First-principles data

Crystal & Space group & Theory & Cell volume per atom [A^3/atom] \\
\hline
IrSi$_2$ & Fm$\bar{3}$m, cubic & GGA-PBEsol & 15 \\